When tetragonal Rh$_{2}$MnTa in P4/mmm is calculated with DFT-r2SCAN (remark: doubtful: it relaxed to a cell whose proportions differ from the given one's by over 8%), the lowest Γ-point phonon frequency excluding acoustic modes (imaginary reported as negative) is 103.7 cm⁻¹.